Simulation summary

DFT-HSE06 gives CsRbLi<sub>4</sub>AsP (Pmm2, #25) a mean distance from P to its 6 nearest neighbours of 2.544 Å.